Computed values

Calculations on Hf₄AuAlN₂ (P6̄m2) with DFT-r2SCAN yield an energy above hull of 72 meV/atom, a cohesive energy of 6.44 eV/atom, a states at Fermi level of 0.31 per eV per atom, an unenhanced Sommerfeld coefficient of 5.84 mJ/(mol K²), a density of 12.73 g/cm³ and a formation energy with spin-orbit coupling of -1.190 eV/atom.

With DFT-r2SCAN, we obtain for InIrO₄ (P2₁/c) a vibrational entropy (50 K) of 7.2 J/(mol K), a vibrational entropy (100 K) of 27.6 J/(mol K), a vibrational entropy (200 K) of 72.6 J/(mol K), a vibrational entropy (298 K) of 112.2 J/(mol K), a vibrational entropy (600 K) of 200.4 J/(mol K) and a vibrational entropy (1000 K) of 273.0 J/(mol K).

With PBEsol+DMFT, we obtain for a (112̄0) slab of C40 TiSi₂ (P6₂22) (thickness t = 3.9 Å) an electronic heat capacity coefficient γ of 5.217 mJ/(mol K²).

Calculations on TiTa₂W₃ (P4/mmm) with PBEsol+DMFT yield an electronic heat capacity coefficient γ of 15.378 mJ/(mol K²).

Calculations on NiPt₅ (C2/m) with DFT-r2SCAN yield an energy above hull of 2 meV/atom, a cohesive energy of 5.58 eV/atom, a states at Fermi level of 0.90 per eV per atom, an unenhanced Sommerfeld coefficient of 12.78 mJ/(mol K²), a density of 19.39 g/cm³ and a formation energy with spin-orbit coupling of -0.059 eV/atom.

With DFT-r2SCAN, we obtain for FeCoSi₂ (P2₁) an energy above hull of 0.0 meV/atom, a cohesive energy of 5.08 eV/atom, a states at Fermi level of 0.14 per eV per atom, an unenhanced Sommerfeld coefficient of 1.28 mJ/(mol K²) and a density of 6.63 g/cm³.

With DFT-r2SCAN, we obtain for double perovskite NaSm₂IrO₆ a vibrational entropy (50 K) of 19 J/(mol K), a vibrational entropy (100 K) of 61 J/(mol K), a vibrational entropy (200 K) of 148 J/(mol K), a vibrational entropy (298 K) of 220 J/(mol K), a vibrational entropy (600 K) of 374 J/(mol K) and a vibrational entropy (1000 K) of 496 J/(mol K).

With DFT-r2SCAN, we obtain for DyP (Fm3̄m) an energy above hull of 0.0 meV/atom, a states at Fermi level of 0.08 per eV per atom, an unenhanced Sommerfeld coefficient of 0.38 mJ/(mol K²) and a density of 7.07 g/cm³. Experimentally, it has a density of 7.107 g/cm³ (X-ray).